Compound	Symmetry	Method	Result
La12SnSi5	Immm, #71	r2SCAN meta-GGA	energy above hull 21 meV/atom; cohesive energy 4.71 eV/atom; states at Fermi level 0.71 per eV per atom; unenhanced Sommerfeld coefficient 30.1 mJ/(mol K²); density 5.80 g/cm³; formation energy with spin-orbit coupling -0.611 eV/atom
Ca2ZnGe3	P63/mmc, #194	r2SCAN meta-GGA	energy above hull 17 meV/atom; cohesive energy 3.45 eV/atom; states at Fermi level 0.11 per eV per atom; unenhanced Sommerfeld coefficient 1.62 mJ/(mol K²); density 4.52 g/cm³